Formula & Symmetry & Theory & mh* (∥ a) [m_e] & Effective mass of holes in the c direction [m_e] & m*h,b [m_e] \\
\hline
orthorhombic ordered Ga1.5Al0.5Br3 & Cmc21, #36 & r²SCAN+rVV10 & 1.9 & 3.8 & 12 \\